Simulation summary

Task: estimate the HSE06+D3 result for ordered Hg0.5Cd0.5Te (#55).
Answer: B (HSE06) 33 GPa, G_HSE06 13 GPa, E (HSE06) 34 GPa, average acoustic velocity 1.48 km s⁻¹ and minimum shear modulus 7.9 GPa

Q: What does HSE give for Na2UO4 (P2/m)?
A: The B (HSE06) is 42 GPa, the G_HSE06 is 26 GPa and the E (HSE06) is 64 GPa.